PBEsol+DMFT run on Fe₂Zr₂CSi₂ (C2/m) finished: electronic heat capacity coefficient γ = 8.435 mJ/(mol K²)
PBEsol+DMFT run on TaNb₂Co₉ (R3̄m) finished: electronic heat capacity coefficient γ = 33.25 mJ/(mol K²)
PBEsol+DMFT run on TiCoNiCu (P4mm) finished: electronic heat capacity coefficient γ = 7.416 mJ/(mol K²)
PBEsol+DMFT run on MgFe₄Sn₆ (I4̄2m) finished: electronic heat capacity coefficient γ = 150.0 mJ/(mol K²)
PBEsol+DMFT run on NiVO₄ (C2/m), under uniaxial strain of +3% in the [010] direction finished: electronic heat capacity coefficient γ = 17.142 mJ/(mol K²)
PBEsol+DMFT run on NbZnGa(100) (P4/nmm), 3.7 Å slab finished: electronic heat capacity coefficient γ = 7.212 mJ/(mol K²)
PBEsol+DMFT run on TiZr₃Ga₂ (Fmm2) finished: electronic heat capacity coefficient γ = 14.454 mJ/(mol K²)
PBEsol+DMFT run on TaAgCo₄ (F4̄3m) finished: electronic heat capacity coefficient γ = 42.648 mJ/(mol K²)